Crystal  Symmetry  System  Method  Remark  Result
K2AlI6O18  R-3  -  HSE  -  calculated gap of one spin 4.77 eV
sulvanite-type VCu3Se4  -  hole carriers  HSE06 + SOC  -  Seebeck coefficient at 900 K (doping 1e+18 per cm³) 707 μV/K; Seebeck coefficient at 900 K (doping 1e+19 per cm³) 509 μV/K; Seebeck coefficient at 900 K (doping 1e+20 per cm³) 315 μV/K; Seebeck coefficient at 900 K (doping 1e+21 per cm³) 138 μV/K
Ag2Pd9Nb  P4/mmm  -  r²SCAN  -  bulk modulus 171 GPa
RhEu3  Pnma  -  r²SCAN  -  formation energy -0.33 eV/atom
Fe6CGe2  P-62m  -  GGA-PBEsol  -  lowest optical phonon at the zone centre (negative if imaginary) 70.56 cm⁻¹
hexagonal La2O3  -  Si_La–v_La pair  HSE  Si_La–v_La can rearrange into a lower defect  binding energy (positive if they attract) (Si_La(+1) + v_La(-3) → Si_La–v_La(-2)) 0.71 eV
RbPt3In5Ga  R-3m  -  r2SCAN+rVV10  -  calculated band gap 0.00 eV
C11H5N3O4  P-1  -  r2SCAN+rVV10 shifted to the HSE06 gap  -  refractive index at long wavelengths 1.97; electronic permittivity 3.88; refractive index at 589 nm 2.24; birefringence at long wavelengths 0.746; birefringence at 589 nm 1.177; onset of direct absorption at 1 per μm 2.41 eV